{"formula": "Ti2Se3", "sg": "R-3c", "xc": "MACE-MPA-0 (machine-learned potential)", "volume of the conventional unit cell (hexagonal axes, Z = 6) [Å³]": 628.2}
{"formula": "TiPtSe4", "sg": "P2/m", "xc": "PBE+D3(BJ)", "unit cell volume (Z = 1) [Å³]": 124.5}
{"formula": "BeZn3S4", "sg": "Fmm2", "xc": "SOGGA11", "unit-cell volume (Z = 4) [Å³]": 593.2}
{"formula": "FeCoSn4", "sg": "I422", "xc": "LDA", "unit cell volume [Å³]": 211.1, "number of formula units Z": 2, "volume per atom [Å³]": 17.59}
{"formula": "Ag2AuNTe4", "sg": "P-42_1m", "xc": "PBEsol", "unit cell volume (Z = 2) [Å³]": 414.0}
{"formula": "Cu2GaAlSe4", "sg": "I-42m", "xc": "r2SCAN", "conventional cell volume [Å³]": 346.9, "number of formula units Z": 2}
{"formula": "Mn2Fe5Si8O24", "sg": "Pnnm", "xc": "r2SCAN+U", "unit cell volume [Å³]": 918.1, "number of formula units Z": 2}
{"formula": "Zn4S3Te", "sg": "P3m1", "xc": "r2SCAN", "volume of the unit cell [Å³]": 173.5, "number of formula units Z": 1}
{"formula": "Zr4NO", "sg": "I4_1md", "xc": "PBEsol", "cell volume (24 atoms) [Å³]": 375.2}
{"formula": "Al2NP", "sg": "P-6m2", "xc": "PBE+D3(BJ)", "remark": "doubtful: it relaxed to a cell whose proportions differ from the given one's by over 8%", "volume of the conventional unit cell (Z = 1) [Å³]": 77.07, "volume per atom [Å³]": 19.27}
{"formula": "Sn3WO8", "sg": "Immm", "xc": "PET-OMAD-S (machine-learned potential)", "conventional cell volume [Å³]": 295.3, "number of atoms in the cell": 24, "volume per atom [Å³]": 12.30}
{"formula": "strontium metasilicate", "sg": "Pm-3m", "xc": "HSE06", "conventional cell volume [Å³]": 48.60, "number of atoms in the cell": 5}
{"formula": "As4SeO7", "sg": "P-1", "xc": "MACE-MPA-0+D3(BJ) (machine-learned potential)", "cell volume V (24 atoms) [Å³]": 407.9, "volume per atom [Å³]": 17.00}
{"formula": "Na2Mn(SO4)2·2H2O", "sg": "P21/c", "xc": "r2SCAN+U", "unit cell volume (38 atoms) [Å³]": 394.1}
{"formula": "Mo5Pt4Mn", "sg": "P4/mmm", "xc": "MACE-MPA-0 (machine-learned potential)", "volume of the unit cell [Å³]": 148.8, "number of atoms in the cell": 10}
{"formula": "CuGeON", "sg": "Pmc21", "xc": "HSE06", "cell volume [Å³]": 107.8, "number of formula units Z": 2}